Simulation summary

At the MACE-MPA-0 (machine-learned potential) level, La2PtVO6 (P4/mmm) shows a cell volume of 129.5 Å³ and a number of atoms in the cell of 10. According to vdW-DF2, LiCuS (P6$_3$/mmc) has a cell volume V of 99.52 Å³, a number of atoms in the cell of 6 and a volume per atom of 16.59 Å³. At the r2SCAN+rVV10 level, FeOF (iron(III) oxyfluoride) (Pmmn) shows a volume of the conventional unit cell of 65.16 Å³, a number of atoms in the cell of 6 and a volume per atom of 10.86 Å³. According to PET-OMAD-S+D3(BJ) (machine-learned potential), GaAlP$_2$ (C2/m) has a unit cell volume (16 atoms) of 318.7 Å³ and a volume per atom of 19.92 Å³. According to revTPSS, PbSi$_2$C$_3$ (P3m1) has a unit cell volume of 76.58 Å³ and a number of formula units Z of 1. According to r2SCAN+rVV10, TlVF$_3$ (Pm$\bar{3}$m) has a conventional cell volume of 71.75 Å³, a number of formula units Z of 1 and a volume per atom of 14.35 Å³. At the EAM (force field) level, Au$_5$Ag$_4$ (I4/mmm) shows a unit cell volume (Z = 2) of 302.5 Å³ and a volume per atom of 16.80 Å³. According to SevenNet-l3i5 (machine-learned potential), YMn₆Sn₆ (No. 191) has a unit-cell volume (13 atoms) of 232.5 Å³ and a volume per atom of 17.89 Å³.